HSE gives the point defect Ge_As in AlK3As2 in P-1 (2i position, fractional coordinates 0.3, 0.66, 0.81) (remark: further charges may be stable) a (0/−) thermodynamic transition level above the valence band edge of 0.72 eV and a (0/−) thermodynamic transition level below the conduction band edge of 0.44 eV.

r²SCAN predicts that Al2MgCu3O6 in C2/m has a shear elastic modulus of 72 GPa and an E of 189 GPa.

SevenNet-l3i5 (machine-learned potential) gives WTa2Ti in P4/mmm a lowest q = 0 optical phonon frequency ν_opt (minus sign if imaginary) of 88.25 1/cm.

r²SCAN gives FeCeH5 in Immm a cell volume per atom of 8 Å3/atom.

r²SCAN gives Mn6Mg4RbO15 in Im-3m a magnon bandwidth of 169 meV, a spin-wave stiffness of 227 meV Å² and an exchange stiffness constant of 6.7 pJ/m.

r²SCAN+rVV10 with HSE06 band edges gives a cubic strontium titanate (100)/NaCl-type terbium nitride (100) heterostructure (remark: 4f levels left out) a valence band lineup (film measured from the substrate) of -1.87 eV and a conduction band lineup (film measured from the substrate) of 0.735 eV.

r²SCAN+rVV10 gives SnSc2HgS6 in I4_1/amd a bulk modulus B_0 of 59 GPa.

HSE06 + spin-orbit coupling predicts that Al0.5625Ga0.4375As/Al0.625Ga0.375As on GaAs(001) has a conduction band lineup (second layer measured from the first layer) of -0.0360 eV, a valence band lineup (first layer measured from the second layer) of 0.0346 eV, a calculated band gap E_g of the first layer of 1.96 eV and a calculated band gap E_g of the second layer of 1.95 eV.

r²SCAN+rVV10 gives an AlGa2As3(10-10) slab in P31m (18.0 Å thick) a specific surface energy of 0.9 J/m^2.

WC predicts that Ti4PtCu in Cmmm has a calculated band gap of 0.0 eV.

r²SCAN predicts that PtLa5 in Cm has an ω_p of 2.09 eV, a root mean square (RMS) electron velocity on the Fermi surface of 2.58 ×10⁵ m/s, a ρ_0 × λ of 31.3 ×10⁻¹⁶ Ω m², a lowest plasma frequency ω_p of 1.48 eV, a largest principal value of ω_p of 2.41 eV and a ρλ along the most favorable axis of 24.5 ×10⁻¹⁶ Ω m².

r²SCAN gives CaLaZn2Si2 in P-3m1 a cell volume per atom of 22 Å3/atom.

r²SCAN predicts that SnGaPt2Ca in P4/nmm has a DOS at the Fermi level (SOC included) of 0.57 per eV per atom.

r²SCAN + spin-orbit coupling predicts that electrons in Bi4Te5S in Cm (remark: The undoped crystal's own electrons and holes change the coefficient by 10 μV/K or more up to 10¹⁹ per cm³ at 300 K, up to 10¹⁹ at 600 K and up to 10²⁰ at 900 K, and the second set's often at heavier doping and lower temperature too. Those values hang on the gap, and on giving electrons and holes the same relaxation time. r2SCAN usually makes a gap too narrow. HSE06 gives these bands a gap of 0.04 eV) has a 300 K Seebeck coefficient when doped to 1e+18 carriers per cubic centimeter of -41 μV/K, a 300 K Seebeck coefficient when doped to 1e+19 carriers per cubic centimeter of -131 μV/K and a 300 K Seebeck coefficient when doped to 1e+20 carriers per cubic centimeter of -51 μV/K.

r²SCAN+rVV10 gives InTlCl2 in Amm2 a n(Tl 6s) per atom summed over filled states of 1.9, a centroid of the occupied Tl 6s PDOS (E_VBM = 0) of -4.50 eV, a n(Tl 6p) per atom summed over filled states of 0.9, a n(In 5s) per atom summed over filled states of 1.7, a centroid of the occupied In 5s PDOS (E_VBM = 0) of -2.84 eV and a n(In 5p) per atom summed over filled states of 1.0.

HSE gives AuPtRhMg in Pmmm a lowest q = 0 optical phonon frequency ν_opt (minus sign if imaginary) of 84.23 1/cm.

r²SCAN predicts that YCeSb2 in R-3m has a formation energy from the elements of -1.4 eV atom⁻¹.

PET-OMat-S (machine-learned potential) predicts that SnAlAg in F-43m (remark: without LO-TO splitting) has a maximum zone-center phonon frequency (no LO-TO splitting) of 164 1/cm.

r²SCAN + spin-orbit coupling predicts that holes in β-dipotassium carbonate in C2/c (remark: The holes are so heavy that they may hop rather than move in bands, which the calculation assumes) has a 600 K Seebeck coefficient when doped to 1e+18 carriers per cubic centimeter of 820 μV/K, a 600 K Seebeck coefficient when doped to 1e+19 carriers per cubic centimeter of 622 μV/K, a 600 K Seebeck coefficient when doped to 1e+20 carriers per cubic centimeter of 423 μV/K and a 600 K Seebeck coefficient when doped to 1e+21 carriers per cubic centimeter of 223 μV/K.

r²SCAN + spin-orbit coupling gives PdCaF4 in I4/mcm (remark: The undoped crystal's own electrons and holes change the coefficient by 10 μV/K or more up to 10¹⁹ per cm³ at 900 K, and the second set's often at heavier doping and lower temperature too. Those values, of which some even have their sign reversed, hang on the gap, and on giving electrons and holes the same relaxation time. r2SCAN usually makes a gap too narrow. HSE06 gives these bands a gap of 3.42 eV; The holes are so heavy that they may hop rather than move in bands, which the calculation assumes) an intrinsic electron or hole concentration at 900 K of 3.1e+17 cm^-3.

r²SCAN+U predicts that VSb3P6O24 in R3 has a mean Bader atomic volume of vanadium of 7.8 Å^3, a mean Bader atomic volume of antimony of 8.4 Å^3, a mean Bader atomic volume of phosphorus of 2.7 Å^3 and a mean Bader atomic volume of oxygen of 15.8 Å^3.

r²SCAN predicts that SrSbF5 in Pbcm (at 300 kelvin) has a lattice thermal conductivity κ_L of an individual 100 nm crystallite along the a axis of 0.74 W/m·K, a single-grain lattice thermal conductivity κ_l (b axis, 100 nm grain) of 0.80 W/m·K and a c-axis lattice thermal conductivity of a single 100 nm grain of 1.2 W/m·K.

r²SCAN predicts that SnIn2AuBa in Imm2 has an EFG V_zz (Ba) of 4.77 ×10²¹ V/m², a (V_xx − V_yy)/V_zz at the Ba site of 0.04, a modulus of the barium nuclear quadrupole coupling e²Qq/h of 27.2 MHz, a highest-frequency Ba NQR line of 13.6 MHz, an EFG V_zz (Sn) of -12.4 ×10²¹ V/m² and a (V_xx − V_yy)/V_zz at the Sn site of 0.72.

HSE predicts that C7H6FNO in P2_1/c has a calculated minimum vertical gap between the valence and conduction bands of 4.78 eV and a calculated electronic band gap E_g with SOC included of 4.72 eV.